Calculations on rock-salt LaN (space group Fm-3m) with r2SCAN yield a calculated smallest valence-to-conduction band separation at the same k-point of 0.20 eV.
Calculations on Cs2CdU3S8 (space group R3m) with HSE06 yield a calculated smallest valence-to-conduction band separation at the same k-point of 2.16 eV.
Calculations on Ga2GeSe (space group I-42d) with HSEsol yield a calculated smallest valence-to-conduction band separation at the same k-point of 1.23 eV, a D_calc of 5.20 g cm⁻³ and an energy above the convex hull of competing phases of 1 meV/atom.
Calculations on Cs2NaNiF6 (space group C2/m) with HSE06 yield a calculated smallest valence-to-conduction band separation at the same k-point of 2.86 eV.
Calculations on GeSi2S6 (space group C2/c, no. 15) with HSE06 yield a calculated smallest valence-to-conduction band separation at the same k-point of 2.77 eV and a calculated band gap in the presence of spin-orbit coupling of 2.77 eV.
Calculations on BaLa2In2Se7 (space group Pbam, no. 55) (structure from r2SCAN with the rVV10 vdW correction) with HSE06 with spin-orbit coupling yield a calculated smallest valence-to-conduction band separation at the same k-point of 1.47 eV.
With HSE06, we obtain for Tl2Cu2Zr3S8 (space group C2/m, no. 12) a calculated smallest valence-to-conduction band separation at the same k-point of 1.74 eV, a calculated band gap in the presence of spin-orbit coupling of 1.64 eV and a calculated lowest direct energy gap with spin–orbit effects of 1.73 eV.
Calculations on CaCdI4 (space group C2/m, no. 12) with r2SCAN+rVV10 yield a calculated smallest valence-to-conduction band separation at the same k-point of 2.79 eV and a calculated band gap in the presence of spin-orbit coupling of 2.46 eV.
Calculations on KC3O4N3 (space group C2/m, no. 12) with HSE06 yield a calculated smallest valence-to-conduction band separation at the same k-point of 1.91 eV and a calculated band gap in the presence of spin-orbit coupling of 1.61 eV.
With HSE06, we obtain for Ca2AcCuS4 (space group Cmcm, no. 63) a calculated smallest valence-to-conduction band separation at the same k-point of 2.40 eV, a calculated band gap in the presence of spin-orbit coupling of 2.17 eV and a calculated lowest direct energy gap with spin–orbit effects of 2.40 eV.
Calculations on monoclinic NiP2 with HSEsol yield a calculated smallest valence-to-conduction band separation at the same k-point of 1.37 eV. In the lab, NiP2 (C2/c) shows a band gap of 0.5 eV (monoclinic, polycrystal, thermal gap extrapolated to 0 K, resistivity vs temperature).
With r2SCAN, we obtain for Rb2SrZn2O4 (space group C2/m, no. 12) a calculated smallest valence-to-conduction band separation at the same k-point of 2.30 eV.
Calculations on Ca5Al2Si2N8 (space group Pbcn, no. 60) with HSE06 yield a calculated smallest valence-to-conduction band separation at the same k-point of 4.01 eV and a calculated band gap in the presence of spin-orbit coupling of 4.01 eV.
Calculations on C7H4O3S (space group P21/c) with HSE06 yield a calculated smallest valence-to-conduction band separation at the same k-point of 4.24 eV and a calculated band gap in the presence of spin-orbit coupling of 4.24 eV.
Calculations on Cs2KPuBr6 (space group Fm-3m, no. 225) with HSE06 yield a calculated smallest valence-to-conduction band separation at the same k-point of 3.61 eV.
Calculations on TeS2 (space group R-3m, no. 166) with HSE06 yield a calculated smallest valence-to-conduction band separation at the same k-point of 1.39 eV, a D_calc of 3.83 g cm⁻³ and an energy above the convex hull of competing phases of 190 meV/atom.
Calculations on KCd2AcF8 (space group I-4m2) with HSE06 yield a calculated smallest valence-to-conduction band separation at the same k-point of 6.44 eV, a calculated band gap in the presence of spin-orbit coupling of 6.29 eV and a calculated lowest direct energy gap with spin–orbit effects of 6.43 eV.
With HSE06+D3, we obtain for 2H-SiC a calculated smallest valence-to-conduction band separation at the same k-point of 5.11 eV and a D_calc of 3.31 g cm⁻³. In the lab, it shows a density of 3.2 g/cm³ (2H wurtzite, single crystal, X-ray density, X-ray diffraction). In the lab, SiC (3C, F-43m) shows a smallest direct gap of 6.0 eV (298 K).
Calculations on PbHfSe3 (space group Pnma) with HSE06 yield a calculated smallest valence-to-conduction band separation at the same k-point of 1.57 eV.
With HSE06, we obtain for Ba2AgO2Cl (space group R-3m, no. 166) a calculated smallest valence-to-conduction band separation at the same k-point of 4.06 eV and a calculated band gap in the presence of spin-orbit coupling of 4.02 eV.
Calculations on Bi2O3 (space group P2/c, no. 13) with HSE06 yield a calculated smallest valence-to-conduction band separation at the same k-point of 3.36 eV. Experimentally, Bi2O3 (β, tetragonal, P-421c) has a band gap of 2.58 eV.
Calculations on CoHPO3·H2O (space group P1) with r2SCAN+U+rVV10 yield a calculated smallest valence-to-conduction band separation at the same k-point of 4.19 eV.
With HSE06, we obtain for Ba2ScPaO6 (space group Fm-3m, no. 225) a calculated smallest valence-to-conduction band separation at the same k-point of 5.46 eV, a calculated band gap in the presence of spin-orbit coupling of 5.10 eV and a calculated lowest direct energy gap with spin–orbit effects of 5.17 eV.
Calculations on Li2CaPuF8 (space group I-4, no. 82) with HSE06 yield a calculated smallest valence-to-conduction band separation at the same k-point of 4.15 eV.
Calculations on BaGe2O5 (space group Cmce, no. 64) with r2SCAN yield a calculated smallest valence-to-conduction band separation at the same k-point of 2.77 eV.
Calculations on Mg3NiO4 (space group Pm-3m, no. 221) with HSE06 yield a calculated smallest valence-to-conduction band separation at the same k-point of 5.48 eV.
Calculations on MgGaAlO4 (space group P4122, no. 91) with HSE06 yield a calculated smallest valence-to-conduction band separation at the same k-point of 5.60 eV and a calculated band gap in the presence of spin-orbit coupling of 5.60 eV.
With HSE06, we obtain for ZnCrF5 (space group P21/c, no. 14) a calculated smallest valence-to-conduction band separation at the same k-point of 4.92 eV.
With HSE06, we obtain for CsGaSb4 (space group Pnma, no. 62) a calculated smallest valence-to-conduction band separation at the same k-point of 0.89 eV.
Calculations on C10H16 (space group P-421c, no. 114) with r2SCAN+rVV10 yield a calculated smallest valence-to-conduction band separation at the same k-point of 5.48 eV.
Calculations on RbTlSnCl4 (space group I4mm, no. 107) with r2SCAN+rVV10 yield a calculated smallest valence-to-conduction band separation at the same k-point of 1.62 eV and a calculated band gap in the presence of spin-orbit coupling of 1.41 eV.
With HSE06, we obtain for NdI2Br (space group C2/m) (remark: 4f levels left out) a calculated smallest valence-to-conduction band separation at the same k-point of 3.60 eV, a calculated band gap in the presence of spin-orbit coupling of 3.39 eV and a calculated lowest direct energy gap with spin–orbit effects of 3.46 eV.